rVV10 predicts that ordered Bi<sub>2</sub>Se<sub>0.5</sub>S<sub>1.5</sub>Te (Pm) has a conventional cell volume (10 atoms) of 303.2 Å³ and a volume per atom of 30.32 Å³. MACE-MPA-0 (machine-learned potential) gives AlAgGe (F-43m) a volume of the unit cell (12 atoms) of 238.1 Å³. vdW-DF-cx predicts that MoAs (P-6m2) has a cell volume of 32.53 Å³, a number of formula units Z of 1 and a volume per atom of 16.26 Å³. DFT (LDA) predicts that BiGaS<sub>2</sub> (R-3m) has a cell volume (hexagonal axes, Z = 3) of 268.7 Å³ and a volume per atom of 22.39 Å³. MACE-MPA-0+D3(BJ) (machine-learned potential) gives SnSi<sub>2</sub>O<sub>6</sub> (C222) a unit-cell volume (18 atoms) of 292.2 Å³ and a volume per atom of 16.23 Å³. HSE06+D3(BJ) predicts that C<sub>16</sub>H<sub>20</sub>S<sub>2</sub> (P-1) has a volume of the conventional unit cell (Z = 1) of 349.2 Å³. rVV10 gives ThS (Fm-3m) a volume of the unit cell of 193.3 Å³ and a number of atoms in the cell of 8. r2SCAN+rVV10 predicts that Li<sub>2</sub>RbCs<sub>2</sub>Te<sub>2</sub> (I4/mmm) has a unit cell volume (14 atoms) of 584.9 Å³. DFT-PBEsol predicts that BiIn<sub>3</sub>O<sub>7</sub> (Cmcm) has a unit cell volume of 564.4 Å³, a number of formula units Z of 4 and a volume per atom of 12.83 Å³. DFT (r2SCAN) gives SnMgLa<sub>2</sub> (Fm-3m) a cell volume of 490.1 Å³ and a number of atoms in the cell of 16. DFT (r2SCAN) predicts that NiRu<sub>2</sub>Y<sub>3</sub> (P4/mmm) has a volume of the conventional unit cell of 116.4 Å³ and a number of atoms in the cell of 6. DFT (r2SCAN) gives NaTl2ScF6 (Fm-3m) a cell volume (Z = 4) of 630.4 Å³ and a volume per atom of 15.76 Å³.